{"compound": "Tl2Cu3(SeO3)6", "space_group": "P-1", "method": "r2SCAN+U with independent particles and r2SCAN+U's gap, where absorption reaches 1 per μm", "remark": "by direct transitions alone, 0.10 eV above the indirect gap", "threshold energy hν for an absorption coefficient of 1 per micron [eV]": 2.20}
{"compound": "PtGeS", "space_group": "Pca21", "system": "gap: HSE06, wavelength: 589, thickness: 500", "method": "r2SCAN with independent particles and HSE06's gap, where absorption reaches 1 per μm", "remark": "by direct transitions alone, 0.59 eV above the indirect gap", "threshold energy hν for an absorption coefficient of 1 per micron [eV]": 1.96}